First-principles data

Hg3CdTe4 (space group P-43m), start: HSE06 by G0W0 from HSE06 => minimum direct G0W0 band gap (HSE06 starting point) 0.57 eV, minimum direct gap minus fundamental gap (G0W0 on HSE06) 0.00 eV